amorphous Zn38Sn37In25 oxide by r²SCAN+rVV10 (remark: a learned potential made the glass) -> dens. 6.416 g/cm^3, Young's modulus of elasticity 110.081 GPa, mean cation coordination number 5.288, mean bond length ⟨d⟩ 2.073 Å, ΔE_form -1.719 eV/atom
ZnPdSr2N [P21/m, no. 11] by r²SCAN -> elastic shear modulus 17.8 GPa, Young's modulus of elasticity 47.9 GPa, Poisson's ratio 0.34, crystallographic density Dx 5.33 g/cm^3, K 49.9 GPa, universal elastic anisotropy index 0.60
Bi4Cu2YLa [P4mm, no. 99] by r²SCAN+rVV10 -> ratio of absorption cross-section to particle volume for a small sphere suspended in water at wavelengths of 400 to 700 nm 13 μm²/μm³, ratio of absorption cross-section to particle volume for a small sphere suspended in water at wavelengths of 700 to 1350 nm 5.9 μm²/μm³
PtMnTaTi [F-43m, no. 216] by GGA-PBEsol -> lowest Γ-point phonon frequency excluding acoustic modes (imaginary reported as negative) 107.1 cm-1
X1-lanthanum monosilicate by r²SCAN -> stiffness matrix element C44 67.8 GPa, stiffness matrix element C55 64.7 GPa, stiffness matrix element C66 60.6 GPa, stiffness matrix element C15 -7.9 GPa, stiffness matrix element C25 16.2 GPa, stiffness matrix element C35 -1.4 GPa
Al3Np [Pm-3m, no. 221], uniaxial [110] strain of +4.5%, laterally clamped by LDA (VWN) (remark: not the ground state) -> net magnetization 0.97 Bohr magnetons per atom
HoLaS3 [P21/m, no. 11] by HSE (remark: 4f levels left out) -> calculated minimum direct band gap 1.49 eV
dilithium cyanamide [I4/mmm, no. 139], P_{N}, in the growth environment that most promotes this defect by r²SCAN with HSE06 band edges -> E_form at the VBM (q = +1) 1.09 eV, E_form at the VBM (q = 0) 2.21 eV
MoK2F6 [P-3m1, no. 164] by r²SCAN+U -> formation energy per atom -2.99 eV/atom
C16H13Br4N [P-1] by r²SCAN+rVV10 -> Vzz at the N nucleus -8.32 ×10²¹ V/m², η of the EFG at N 0.02, absolute value of eQV_zz/h at the nitrogen nucleus 4.11 MHz, highest nuclear quadrupole resonance frequency of nitrogen 3.11 MHz
Ba3(CO3)Cl4 [Pnma] by r²SCAN -> average volume of barium atoms by Bader partitioning 25.4 Å³, average volume of carbon atoms by Bader partitioning 3.3 Å³, average volume of oxygen atoms by Bader partitioning 14.5 Å³, average volume of chlorine atoms by Bader partitioning 31.9 Å³
Pb3GeO8 [P2, no. 3], -4.5% equibiaxial strain in (001) by r²SCAN -> longest O bond length in the first coordination shell 2.201 Å, out-of-plane strain ε⊥ for the (001) orientation 4.454 %
Sr3Nb2O8 [R-3m], (01-15) surface by r²SCAN -> surface energy 0.72 J/m²
V3CrMg2S8 [R-3m, no. 166] by r²SCAN + SOC -> local orbital moment on V for spin quantisation along the c axis -0.035 μ_B, orbital moment per V atom (M ∥ a) -0.026 μ_B
WLi4O5 [P-1, no. 2] by r²SCAN -> phonon free energy at 50 K 72 meV/atom, phonon free energy at 100 K 72 meV/atom, phonon free energy at 200 K 65 meV/atom, phonon free energy at 298 K 52 meV/atom, phonon free energy at 600 K -24 meV/atom, phonon free energy at 1000 K -180 meV/atom
ordered Ta0.9375Nb0.0625 [Cmmm, no. 65] by r²SCAN -> lightness in the CIE L*a*b* color space 68, CIE a* 13, CIELAB b* -3, CIELAB chroma 14
CaScMn2Ge2 [P-3m1], spins parallel by AM05 -> net magnetization 1.02 Bohr magnetons per atom
Zn2AgMgCa [Imm2, no. 44] by r²SCAN -> calculated bandgap 0.00 eV
MgZn3W4S16 [C2] by PET-MAD-S 1.6 (machine-learned potential) -> V/N 21.7 A^3/atom
SnAgPdRh [F-43m, no. 216], 119Sn Mössbauer spectroscopy by r²SCAN -> Sn Mössbauer isomer shift with respect to CaSnO3 or SnO2 1.43 mm/s, Mössbauer quadrupole splitting of tin 0.00 mm/s
PtSb(10-10) (P63/mmc) grown on BaZrO3(100) (Pm-3m) by r²SCAN+rVV10 (remark: this method failed a lab check: work of separation) -> interfacial work of separation 0.75 J/m²
ScSi2NbO8 [I-4, no. 82] by GGA-PBEsol -> single-crystal elastic constant C13 139.5 GPa, single-crystal elastic constant C33 314.2 GPa, single-crystal elastic constant C44 80.04 GPa, Poisson's ratio (Voigt–Reuss–Hill average) 0.309, longitudinal wave speed cL in a polycrystal 8.818 km/s, transverse sound velocity vt of the polycrystalline aggregate 4.634 km/s
ordered Mg0.5Cd0.5Te0.25Se0.75 [C2, no. 5] by r²SCAN+rVV10 and r²SCAN -> stiffness matrix element C46 0.0 GPa
SnRh [P-62m, no. 189] by r²SCAN -> resistivity ρ at 300 K 6.2 μΩ·cm